With r2SCAN meta-GGA, we obtain for Ba8Nb7WO28 (P1) a volume of the conventional unit cell (Z = 1) of 895.0 Å³.
With LAK, we obtain for marcasite-type OsP2 (Pnnm) a volume of the conventional unit cell (Z = 2) of 90.03 Å³.
Calculations on tetragonal Ba₃ZnP₂Se (P4/mmm) with DFT (PBE) yield a volume of the conventional unit cell of 242.3 Å³, a number of atoms in the cell of 7 and a volume per atom of 34.62 Å³.
With SevenNet-l3i5 (machine-learned potential), we obtain for monoclinic Ca₂Ni₂Ge (C2/c) a volume of the conventional unit cell (Z = 4) of 385.5 Å³ and a volume per atom of 19.27 Å³.
Calculations on cubic Cu₄OsN₄ (P4̄3m) with DFT (PBEsol) yield a volume of the conventional unit cell (Z = 1) of 98.52 Å³.
Calculations on rhombohedral RuCoGe₂Si₂ (R3̄m) with r2SCAN meta-GGA yield a volume of the conventional unit cell (hexagonal axes, Z = 3) of 262.2 Å³ and a volume per atom of 14.57 Å³.
Calculations on MnO3Cl (Cmc21) with r2SCAN+rVV10 yield a volume of the conventional unit cell (20 atoms) of 327.8 Å³.
With r2SCAN meta-GGA, we obtain for Ca2C3 (C2/m) a volume of the conventional unit cell of 145.7 Å³ and a number of atoms in the cell of 10.
Calculations on orthorhombic WMo₂ (Fmmm) with EAM (force field) yield a volume of the conventional unit cell of 189.1 Å³ and a number of atoms in the cell of 12.
Calculations on orthorhombic Ba₂BeSb₂ (Ibam) with r2SCAN+rVV10 yield a volume of the conventional unit cell (Z = 4) of 676.6 Å³.
With r2SCAN+rVV10, we obtain for melilite-type Sr₂ZnGe₂OS₆ a volume of the conventional unit cell of 544.6 Å³ and a number of atoms in the cell of 24.
Calculations on Lu2Te3 (Fddd) with r2SCAN meta-GGA yield a volume of the conventional unit cell (Z = 16) of 2665 Å³.
With DFT-LDA, we obtain for hexagonal scandium monotelluride (ScTe) (P6₃/mmc) a volume of the conventional unit cell of 188.9 Å³ and a number of formula units Z of 4.
With DFT (PBE), we obtain for tetragonal ordered Hf₂Al₀.₂₅Ga₀.₇₅ (P422) a volume of the conventional unit cell (12 atoms) of 239.4 Å³ and a volume per atom of 19.95 Å³.
Calculations on Pb3ZrTi2O9 (Cmm2) with PBE+U yield a volume of the conventional unit cell (30 atoms) of 413.2 Å³.
With DFT (PBEsol), we obtain for monoclinic SrCaZnTeO₆ (Cm) a volume of the conventional unit cell (Z = 2) of 243.6 Å³.